{"formula": "CoHPO3·H2O", "sg": "Pca2_1", "xc": "r2SCAN+U+rVV10", "energy above the convex hull [meV atom⁻¹]": 11, "crystal density [g/cm^3]": 2.96}